formula & symmetry & functional & PBEsol specific heat at constant pressure at 300 K [J/(mol K)] \\
\hline
PaTiTc2 & Fm-3m & PBEsol, quasi-harmonic to first order, at constant pressure & 99.6 \\
SnTl3Zr5 & P6_3/mcm & PBEsol, quasi-harmonic to first order, at constant pressure, with the electrons' part, if any & 228.6 \\